PET-OMat (a learned potential that was trained on PBE), at its own relaxed structure and not DFT's predicts that InBr3 in C2/m has a unit cell volume (Z = 4) of 603.7 Å³.
rVV10 gives trigonal HgGaSTe in P$\bar{3}$m1 a unit cell volume of 213.0 Å³, a number of formula units Z of 2 and a volume per atom of 26.62 Å³.
r2SCAN gives cubic Mn$_2$ZnAl in Fm$\bar{3}$m a cell volume (Z = 4) of 225.4 Å³ and a volume per atom of 14.09 Å³.
r2SCAN gives cubic Cs$_3$ScF$_6$ (cesium hexafluoroscandate) in Fm$\bar{3}$m a unit cell volume of 894.7 Å³ and a number of formula units Z of 4.
PBE predicts that rhombohedral In$_3$GaO$_6$ in R3 has a unit-cell volume (hexagonal axes) of 372.3 Å³ and a number of atoms in the cell of 30.
HSE06 predicts that trigonal KSnAs in P3m1 has a conventional cell volume (Z = 1) of 95.88 Å³.
PET-OMat-S (machine-learned potential) gives tetragonal Ti$_3$RhCo$_2$ in P4/mmm a unit cell volume (Z = 1) of 83.12 Å³.
r2SCAN+rVV10 gives trigonal HgIn$_2$Se$_2$ in P$\bar{3}$m1 a unit cell volume (Z = 2) of 301.9 Å³ and a volume per atom of 30.19 Å³.
HSE06 predicts that hexagonal NbAu$_2$ in P6/mmm has a cell volume V (Z = 1) of 51.19 Å³.
r2SCAN gives tetragonal GaAlSb$_2$ in P$\bar{4}$m2 a volume of the conventional unit cell of 116.7 Å³, a number of formula units Z of 1 and a volume per atom of 29.17 Å³.
r2SCAN+rVV10 gives monoclinic LaB$_4$N$_5$ in P2$_1$ a cell volume of 218.2 Å³ and a number of formula units Z of 2.
PET-OMat-S (machine-learned potential) predicts that rhombohedral Sc$_3$Ir$_4$Zn in R$\bar{3}$m has a unit cell volume (hexagonal axes) of 386.6 Å³ and a number of atoms in the cell of 24.
r2SCAN-L predicts that hexagonal Sc$_2$SeS in P6$_3$/mmc has a unit cell volume of 151.0 Å³, a number of formula units Z of 2 and a volume per atom of 18.87 Å³.
r2SCAN gives trigonal Mg$_8$S$_5$Se$_2$Te in P3m1 a cell volume of 395.1 Å³ and a number of formula units Z of 1.
r2SCAN+rVV10 gives monoclinic CsBi(IO$_3$)$_4$ in Cc a volume of the conventional unit cell of 2432 Å³ and a number of formula units Z of 8.
r2SCAN+rVV10 predicts that monoclinic Hg$_2$Te in P2$_1$ has a volume of the conventional unit cell (Z = 16) of 1502 Å³.
PBEsol predicts that monoclinic CrMoN$_2$ in Cm has a unit cell volume of 285.3 Å³, a number of formula units Z of 8 and a volume per atom of 8.915 Å³.
PBEsol gives orthorhombic Ge$_2$N$_2$O in Cmc2$_1$ a volume of the unit cell (Z = 4) of 277.2 Å³.
MACE-MPA-0 (machine-learned potential) predicts that cubic Fe$_4$HfMnO$_8$ in F$\bar{4}$3m (remark: not the ground state) has a unit cell volume of 677.6 Å³, a number of formula units Z of 4 and a volume per atom of 12.10 Å³.
r2SCAN gives Mg2Pt in I4/mcm a volume of the conventional unit cell of 225.0 Å³ and a number of formula units Z of 4.
HSE06 gives CoNiGe2 in P21/m a cell volume (8 atoms) of 100.5 Å³ and a volume per atom of 12.56 Å³.
r2SCAN predicts that orthorhombic Au$_2$Ag$_2$SnSb in Pmm2 has a volume of the conventional unit cell (12 atoms) of 273.1 Å³.
PET-OMat-S+D3(BJ) (machine-learned potential) predicts that trigonal In$_5$GaPAs$_5$ in P3m1 has a cell volume (Z = 1) of 325.8 Å³.
r2SCAN predicts that orthorhombic Cu$_2$HgSnSe$_4$ in Amm2 has a unit cell volume (Z = 2) of 398.4 Å³.
r2SCAN predicts that monoclinic Pd$_{48}$SiP$_{15}$ in Cm has a unit cell volume (128 atoms) of 1875 Å³.
r2SCAN gives tetragonal Sr$_3$CaRu$_2$H$_{12}$ in P$\bar{4}$m2 a conventional cell volume (18 atoms) of 210.6 Å³.
r2SCAN+rVV10 gives monoclinic Ag$_2$Te$_3$ in C2/c a conventional cell volume (20 atoms) of 546.6 Å³.
BEEF-vdW gives trigonal LaZn$_2$Ge$_2$ in P$\bar{3}$m1 a cell volume (Z = 1) of 114.3 Å³ and a volume per atom of 22.86 Å³.
PBEsol gives trigonal MgHgO$_2$ in P3m1 a cell volume of 57.17 Å³ and a number of atoms in the cell of 4.
HSE06 gives NaBeP in P63/mmc a unit cell volume (6 atoms) of 102.4 Å³ and a volume per atom of 17.07 Å³.
rev-vdW-DF2 predicts that orthorhombic Pt$_3$Cd in Cmmm has a unit cell volume (8 atoms) of 129.2 Å³.
r2SCAN gives AgSbO2 in Pnma a volume of the conventional unit cell of 270.2 Å³ and a number of formula units Z of 4.